crystal, symmetry, theory, abs(C_Q) for Zr [MHz], highest nuclear quadrupole resonance frequency of zirconium [MHz]
Mg2ZrZn9, R-3m, r²SCAN, 13.6, 4.07